Calculated properties

## Cu2RhIrO4 (R-3m, No. 166)
DFT-r2SCAN results
cell volume (hexagonal axes): 287.5 Å³
number of formula units Z: 3
volume per atom: 11.98 Å³